Calculated properties

PET-OMat-S (machine-learned potential) run on Cs2CoSeSF (P3m1) finished: Cs2CoS2F–Cs2CoSe2F mixing energy (P-3m1 endmembers as reference) = 3.222 meV atom⁻¹